Simulation summary

TaV2Te6 (No. 12) by r2SCAN+rVV10 -> unit cell volume (18 atoms) 473.0 Å³, volume per atom 26.28 Å³
Ag3O2 (No. 166) by r2SCAN-L -> unit cell volume (hexagonal axes) 251.7 Å³, number of formula units Z 3, volume per atom 16.78 Å³
Ca2CdHgGe2 (No. 115) by GGA-PBEsol -> unit cell volume 138.5 Å³, number of atoms in the cell 6, volume per atom 23.08 Å³
Li2Au2TiS4 (No. 121) by r²SCAN -> unit cell volume (18 atoms) 370.3 Å³, volume per atom 20.57 Å³
Ti2Sn (No. 194) by r²SCAN -> unit cell volume (6 atoms) 109.0 Å³
Zr2Nb2C3 (No. 166) by r2SCAN+rVV10 -> unit cell volume (hexagonal axes, 21 atoms) 282.7 Å³, volume per atom 13.46 Å³
Hf5Ru4In (No. 123) by GGA-PBEsol -> unit cell volume 174.9 Å³, number of formula units Z 1
YAg2In (Fm-3m) by r²SCAN -> unit cell volume (16 atoms) 336.0 Å³, volume per atom 21.00 Å³
InBiO2 (No. 166) by optB86b-vdW -> unit cell volume (hexagonal axes) 204.4 Å³, number of formula units Z 3
TiSnS4 (No. 74) by MACE-MPA-0 (machine-learned potential) -> unit cell volume (Z = 4) 532.3 Å³, volume per atom 22.18 Å³
SrPdCuGe2 (No. 119) by GGA-PBEsol -> unit cell volume 188.5 Å³, number of formula units Z 2
LiBa2GaS4 (No. 11) by r2SCAN+rVV10 -> unit cell volume 395.2 Å³, number of formula units Z 2
GaAsHI (No. 31) by HSE06+D3 -> unit cell volume (8 atoms) 193.0 Å³
UWN4 (No. 123) by SG4 -> unit cell volume (Z = 1) 64.11 Å³, volume per atom 10.68 Å³
MgCu2 (No. 227) by r²SCAN -> unit cell volume (24 atoms) 336.7 Å³
LiSnN (No. 186) by r²SCAN -> unit cell volume 90.73 Å³, number of atoms in the cell 6
CuOs2O6 (No. 136) by r2SCAN+U -> unit cell volume (18 atoms) 190.6 Å³
YMoIBr5 (F222) by r²SCAN -> unit cell volume (Z = 8) 2912 Å³
lithium tetrachlorogallate (No. 12) by PET-OMAD-S+D3(BJ) (machine-learned potential) -> unit cell volume 237.1 Å³, number of formula units Z 2
delafossite-type NdCuO2 by GGA-PBE -> unit cell volume (hexagonal axes) 206.5 Å³, number of formula units Z 3
ordered Hf0.5Zr0.5O2 (No. 11) by CHGNet 0.3.0 (machine-learned potential) -> unit cell volume 138.1 Å³, number of atoms in the cell 12
Pt2Au (No. 164) by r²SCAN -> unit cell volume 47.88 Å³, number of atoms in the cell 3
C15H15O2RuS (No. 2) by r2SCAN+rVV10 -> unit cell volume (68 atoms) 663.7 Å³
pseudowollastonite-type barium germanate (No. 15) by r²SCAN -> unit cell volume 1098 Å³, number of atoms in the cell 60
NbNi4 (No. 87) by GGA-PBEsol -> unit cell volume 116.3 Å³, number of atoms in the cell 10
LaW2SiGeC (No. 99) by HSE -> unit cell volume 98.95 Å³, number of atoms in the cell 6, volume per atom 16.49 Å³
ZrS3 (P21/m) by HSEsol -> unit cell volume 166.4 Å³, number of formula units Z 2, volume per atom 20.80 Å³
BiHg2Te4 (No. 164) by r2SCAN+rVV10 -> unit cell volume 246.5 Å³, number of atoms in the cell 7
Pt2NiGe (I4/mmm) by r²SCAN -> unit cell volume 110.7 Å³, number of formula units Z 2
CuAgHgSnS4 (No. 82) by PBE0-1/3 -> unit cell volume (16 atoms) 367.3 Å³
InAlO3 (No. 8) by GGA-PBEsol -> unit cell volume 222.1 Å³, number of formula units Z 4
MgHgO2 (No. 156) by DFT-LDA -> unit cell volume 55.68 Å³, number of formula units Z 1